Computed values

Mo2NiGa (F-43m) by HSE06 -> lowest optical-branch frequency at the BZ center (negative for an imaginary mode) 152.7 cm⁻¹
ScWF6 (Fm-3m) by PBEsol -> lowest optical-branch frequency at the BZ center (negative for an imaginary mode) 57.20 cm⁻¹
FeNi7 (Fm-3m) by r2SCAN -> lowest optical-branch frequency at the BZ center (negative for an imaginary mode) 150.0 cm⁻¹
TiBiTe2 (P-6m2) by PET-OMat-S (machine-learned potential) -> lowest optical-branch frequency at the BZ center (negative for an imaginary mode) 39.97 cm⁻¹
Ga4B2As3Sb3 (P3m1), +1.5% biaxial strain in the (0001) plane, other dimensions held by r2SCAN -> lowest optical-branch frequency at the BZ center (negative for an imaginary mode) 35.96 cm⁻¹
Rb2SBr4 (I4/mmm) by optB88-vdW -> lowest optical-branch frequency at the BZ center (negative for an imaginary mode) 20.33 cm⁻¹
W3TaSi8 (P4/mmm) by PBEsol -> lowest optical-branch frequency at the BZ center (negative for an imaginary mode) 92.60 cm⁻¹, phonon contribution to the basal-plane electrical resistivity at 300 K 15.10 μΩ cm, phonon contribution to the c-axis resistivity at 300 K 31.44 μΩ cm, e-ph coupling constant 0.181, mean free path of electrons at 300 K 18.38 nm
InGa2P2Sb (Imm2), -0.75% [010] uniaxial strain by PBEsol -> lowest optical-branch frequency at the BZ center (negative for an imaginary mode) 38.18 cm⁻¹